Calculated properties

Zr2CoNi (P21/m)
functional: r2SCAN+rVV10
volume of the unit cell (8 atoms): 128.8 Å³

Zr₄CSb₄ (I4/mmm, No. 139)
functional: PET-OMAD-S (machine-learned potential)
volume of the unit cell: 537.7 Å³
number of atoms in the cell: 18
volume per atom: 29.87 Å³

Mn₂RuBe (F-43m, No. 216)
functional: r2SCAN
cell volume: 194.6 Å³
number of atoms in the cell: 16

NdRh₂Cd (Pmma, No. 51)
functional: PBEsol
conventional cell volume (Z = 2): 159.4 Å³
volume per atom: 19.93 Å³

Ni₃AgCu₂Al₂ (Pmmm, No. 47)
functional: MACE-MPA-0 (machine-learned potential)
unit cell volume (8 atoms): 100.4 Å³

KAuC₂ (P4₂/mmc, No. 131)
functional: SevenNet-0 (machine-learned potential)
cell volume: 213.8 Å³
number of formula units Z: 2

HgCd2S3 (P3m1)
functional: r2SCAN+rVV10
cell volume (Z = 1): 154.7 Å³

Ga2InNSbAs (Cm)
functional: PET-OMAD-S (machine-learned potential)
unit cell volume: 256.9 Å³
number of formula units Z: 2

Ti₃Sn (Pm-3m, No. 221)
functional: r2SCAN
cell volume V (Z = 1): 71.83 Å³
volume per atom: 17.96 Å³

In3AlP2As2 (Amm2)
functional: PBEsol
cell volume (16 atoms): 405.5 Å³

Li₂TlAl (Fm-3m, No. 225)
functional: PBE
conventional cell volume: 292.2 Å³
number of atoms in the cell: 16
volume per atom: 18.26 Å³

TiAuGa (P6₃/mmc, No. 194)
functional: r2SCAN
unit cell volume: 98.52 Å³
number of atoms in the cell: 6

CsK₂PuCl₅ (Immm, No. 71)
functional: r2SCAN+rVV10
conventional cell volume (18 atoms): 619.0 Å³
volume per atom: 34.39 Å³

Be2W2BN5 (R3m)
functional: r2SCAN
volume of the unit cell (hexagonal axes): 248.4 Å³
number of formula units Z: 3

NpRu2Ge2 (I4/mmm)
functional: SevenNet-l3i5 (machine-learned potential)
unit cell volume (10 atoms): 178.6 Å³
volume per atom: 17.86 Å³

Zr₂BTe (P6₃/mmc, No. 194)
functional: r2SCAN
unit-cell volume: 155.3 Å³
number of formula units Z: 2